{"formula": "indium niobium oxide (InNbO₄)", "sg": "Cmmm", "xc": "r2SCAN", "splitting of the top two valence bands [eV]": 0.48}
{"formula": "TaNbSi₂Sb₂", "sg": "P4mm", "xc": "r2SCAN", "shear modulus [GPa]": 106, "E-modulus [GPa]": 255, "ν": 0.21, "ρ_calc [g/cm3]": 8.70, "K [GPa]": 145, "universal elastic anisotropy index": 0.09}
{"formula": "Mg2NiWO6", "sg": "P21/c", "xc": "r2SCAN+U", "Ni spin moment magnitude (with SOC) [μ_B]": 1.68}
{"formula": "barium arsenide (BaAs₂)", "sg": "C2/c", "xc": "PBEsol", "remark": "without LO-TO splitting", "highest phonon wavenumber at q = 0 (without LO–TO splitting) [cm-1]": 139}
{"formula": "potassium bismuth sulfide (KBiS₂)", "sg": "P3̄m1", "xc": "LDA", "enthalpy of formation [eV per atom]": -0.89}
{"formula": "Pr₂Te₄O₁₁", "sg": "C2/c", "xc": "r2SCAN", "shear modulus [GPa]": 34.7, "E-modulus [GPa]": 85.3, "ν": 0.23, "ρ_calc [g/cm3]": 6.01, "K [GPa]": 47.7, "universal elastic anisotropy index": 1.0}
{"formula": "Pnma CaZrO3(010) on Pnnm FeP2(101)", "xc": "r2SCAN+rVV10", "ideal work of separation (W_sep) [J/m²]": 1.71, "minimum atom–atom distance between film and substrate [Å]": 1.70, "potential step due to the interface dipole [eV]": -1.33}
{"formula": "Pd₂SbPo", "sg": "P6̄m2", "xc": "r2SCAN+rVV10", "volume [A^3/atom]": 21.9}
{"formula": "intermetallic Y₃CoAl", "sg": "C2/m", "xc": "r2SCAN", "antiferromagnetic transition temperature [K]": 137, "MFA critical temperature T_c [K]": 319, "Θ_CW [K]": 247, "spin-wave bandwidth [meV]": 239}
{"formula": "yttrium silver hafnium sulfide (YAgHfS₄)", "sg": "Imma", "case": "(110) face, top layer a half layer of Ag, then S", "xc": "r2SCAN", "average surface energy [J/m²]": 0.54, "average isotropic surface stress (positive = tensile) [N/m]": 0.2}
{"formula": "Sc₂TeSe₂", "sg": "Immm", "case": "Te interstitial (Teᵢ), under the most favorable growth conditions for the defect", "xc": "r2SCAN+rVV10 with HSE06 band edges", "ΔH_f (E_F = E_VBM + E_g/2) [eV]": 0.95}
{"formula": "silver tin telluride (Ag₂Sn₂Te₃)", "sg": "P2₁/c", "xc": "r2SCAN+rVV10", "shear modulus [GPa]": 10, "E-modulus [GPa]": 29}
{"formula": "intermetallic Cu₂AgZn₂", "sg": "P4/mbm", "xc": "r2SCAN", "Re ε_r at 633 nm wavelength": -12, "ε_2 at 633 nm": 17}
{"formula": "lithium plutonium tin chloride (LiPuSnCl₆)", "sg": "P3̄1c", "xc": "r2SCAN+rVV10", "in-plane (ab) electron effective mass [m₀]": 26, "effective mass of electrons along the crystallographic c axis [m₀]": 35}
{"formula": "V2Fe2Au", "sg": "P4/mbm", "xc": "r2SCAN", "enthalpy of formation [eV per atom]": 0.09}
{"formula": "sodium cadmium gallium sulfide (NaCd₂GaS₄)", "sg": "I4̄2m", "xc": "r2SCAN", "elastic stiffness constant C11 [GPa]": 76.2, "elastic stiffness constant C12 [GPa]": 44.3, "elastic stiffness constant C13 [GPa]": 45.9, "elastic stiffness constant C33 [GPa]": 49.0, "elastic stiffness constant C44 [GPa]": 25.9, "elastic stiffness constant C66 [GPa]": 17.2}
{"formula": "V₃Ir on top of InP(001)", "xc": "r2SCAN", "areal energy density of the interface [J/m²]": 1.07}
{"formula": "Ag₃Cl₂F₃", "sg": "Cm", "xc": "r2SCAN", "magnetic moment per atom [Bohr magnetons per atom]": 0.05}
{"formula": "intermetallic Sc₃Pd₁₂Cu", "sg": "P4/mmm", "xc": "r2SCAN", "average imaginary part of the interband relative permittivity (800–2500 nm)": 27}
{"formula": "NiGaS2", "sg": "P-4m2", "xc": "r2SCAN", "n(Ni 3d) per atom summed over filled states": 8.8, "mean energy of the filled nickel 3d states measured from the Fermi level [eV]": -1.95, "n(Ga 4s) per atom summed over filled states": 1.0, "mean energy of the filled gallium 4s states measured from the Fermi level [eV]": -8.81, "n(Ga 4p) per atom summed over filled states": 1.7, "n(S 3p) per atom summed over filled states": 4.6}
{"formula": "Na2Pd(SeO4)2", "sg": "P-1", "case": "holes", "xc": "HSE06+SOC", "remark": "The holes are so heavy that they may hop rather than move in bands, which the calculation assumes", "thermopower at 900 K for a doping level of 1e+18 cm⁻³ [μV K⁻¹]": 819, "thermopower at 900 K for a doping level of 1e+19 cm⁻³ [μV K⁻¹]": 620, "thermopower at 900 K for a doping level of 1e+20 cm⁻³ [μV K⁻¹]": 422, "thermopower at 900 K for a doping level of 1e+21 cm⁻³ [μV K⁻¹]": 219}
{"formula": "intermetallic Ba₃Mg₇Ag₄", "sg": "C2/m", "xc": "r2SCAN", "density of electronic states at ε_F [per eV per atom]": 0.66}
{"formula": "Ag₂HgSnTe₂S₂", "sg": "C2", "case": "vacancy on the Sn sublattice (V_Sn), under the most favorable growth conditions for the defect", "xc": "r2SCAN+rVV10 with HSE06 band edges", "remark": "further charges may be stable", "ΔH_f (E_F = E_VBM + E_g/2) [eV]": 1.33}
{"formula": "AgCu2PS4", "sg": "Pmn21", "xc": "r2SCAN", "avg. on-site spring constant k of Ag [N/m]": 47, "avg. on-site spring constant k of Cu [N/m]": 63, "avg. on-site spring constant k of P [N/m]": 298, "avg. on-site spring constant k of S [N/m]": 158}